DFT results

With r2SCAN with the gap of HSE06, with independent particles, we obtain for rhombohedral Y₆WO₁₂ (R3̄) a k (film, λ = 193 nm) of 0.51 and a 193 nm refractive index (RI) of the film of 2.01.
With r2SCAN+rVV10, with independent particles, we obtain for cubic Ca₃ZnO (Pm3̄m) a k (film, λ = 193 nm) of 1.37 and a 193 nm refractive index (RI) of the film of 1.04.
Calculations on CuN3 (I41/amd) with r2SCAN+rVV10 with the gap of HSE06, with independent particles yield a k (film, λ = 193 nm) of 0.91 and a 193 nm refractive index (RI) of the film of 1.63.
Calculations on tetragonal TiNi₆Cu (P4/mmm) with r2SCAN, with independent particles yield a k (film, λ = 193 nm) of 1.87 and a 193 nm refractive index (RI) of the film of 1.07.
With r2SCAN with the gap of HSE06, with independent particles, we obtain for monoclinic GeSeS (Cc) a k (film, λ = 193 nm) of 1.65 and a 193 nm refractive index (RI) of the film of 2.42.
Calculations on rhombohedral In₃SnO₆ (R3̄) with r2SCAN, with independent particles yield a k (film, λ = 193 nm) of 0.75, a 193 nm refractive index (RI) of the film of 2.18 and a thickness for OD 3 at 193 nm of 139 nm.